First-principles data

Task: estimate the r2SCAN+rVV10 result for the magnesium zinc chloride MgZn2Cl6 in C2/m.
Answer: unit-cell volume 384.0 Å³, number of atoms in the cell 18 and volume per atom 21.33 Å³

Q: What does PET-OMat-S+D3(BJ) (machine-learned potential) give for BiSbTe3 in C2/m?
A: The unit-cell volume is 660.7 Å³, the number of formula units Z is 4 and the volume per atom is 33.04 Å³.

Task: estimate the rev-vdW-DF2 result for 3R-MoS2 in R3m.
Answer: unit-cell volume (hexagonal axes, Z = 3) 160.6 Å³

Q: What does r2SCAN+rVV10 give for the magnesium tin arsenide MgSn2As2 in Cmc21?
A: The unit-cell volume is 527.2 Å³ and the number of atoms in the cell is 20.

Q: What does r²SCAN give for Ba2Ca2AsBiS in I4mm?
A: The unit-cell volume is 482.4 Å³ and the number of formula units Z is 2.

Task: estimate the r²SCAN result for Ge2Sb2O9 in C2/c.
Answer: unit-cell volume 543.4 Å³ and number of formula units Z 4

Task: estimate the HSE12 result for LaEuPo2 in P4/mmm.
Answer: unit-cell volume (4 atoms) 148.0 Å³

Q: What does BEEF-vdW give for Hf3Se5Te in P3m1?
A: The unit-cell volume is 255.5 Å³, the number of atoms in the cell is 9 and the volume per atom is 28.39 Å³.

Task: estimate the r²SCAN result for Ge2Nb2O7 in P21.
Answer: unit-cell volume 602.8 Å³ and number of formula units Z 4

Task: estimate the r²SCAN result for NaPrSnO4 in Pmc21.
Answer: unit-cell volume (14 atoms) 191.7 Å³

Q: What does PBEsol give for Ti2TaGe2Si4 in C222?
A: The unit-cell volume (Z = 2) is 261.1 Å³.

Q: What does r²SCAN give for La3Pt2Sn4 in C2/m?
A: The unit-cell volume is 477.0 Å³ and the number of formula units Z is 2.

Task: estimate the r²SCAN result for the Ti-Mo-In compound TiMo2In in P42/mmc.
Answer: unit-cell volume 135.0 Å³, number of formula units Z 2 and volume per atom 16.88 Å³

Task: estimate the HSE06 result for the ruthenium germanide Ru5Ge in P2/m.
Answer: unit-cell volume (6 atoms) 81.33 Å³ and volume per atom 13.55 Å³

Q: What does rVV10 give for HfTaS2Te2 in P3m1?
A: The unit-cell volume (6 atoms) is 151.5 Å³.

Task: estimate the non-SCC DFTB (tight binding) result for willemite-II Si3N4 in I-43d.
Answer: unit-cell volume 266.3 Å³ and number of formula units Z 4

Task: estimate the r²SCAN result for the Mg-Ni-Cu compound Mg4NiCu3 in P4/mmm.
Answer: unit-cell volume 118.3 Å³ and number of atoms in the cell 8

Q: What does r²SCAN give for ordered Hf0.5Zr0.5Co in P4/mmm?
A: The unit-cell volume (4 atoms) is 64.84 Å³.

Task: estimate the PBE result for AlB2-type NbB2 in P6/mmm.
Answer: unit-cell volume (3 atoms) 27.74 Å³

Task: estimate the r2SCAN+D4 result for HgCdSbBr in Pmma.
Answer: unit-cell volume 558.2 Å³ and number of formula units Z 4

Task: estimate the PBEsol result for the K-Pt compound K2Pt in Fm-3m.
Answer: unit-cell volume 415.5 Å³ and number of formula units Z 4

Task: estimate the PBE result for tetragonal CaC2.
Answer: unit-cell volume (Z = 2) 96.46 Å³ and volume per atom 16.08 Å³

Q: What does PET-OMat-S (machine-learned potential) give for the chromium gallium arsenide Cr2GaAs in P21?
A: The unit-cell volume is 115.1 Å³, the number of formula units Z is 2 and the volume per atom is 14.38 Å³.

Task: estimate the r²SCAN result for Cu2GeTe3 in P31m.
Answer: unit-cell volume 324.0 Å³, number of atoms in the cell 12 and volume per atom 27.00 Å³